{"compound": "SrGaB2S2O4", "space_group": "P-1", "method": "r2SCAN", "average nearest-neighbor distance for sulfur atoms [Å]": 1.938}